DFT results

1. Ba2PbBr3I3 [P3, no. 143]: DFT-PBEsol unit cell volume 610.9 Å³, number of formula units Z 2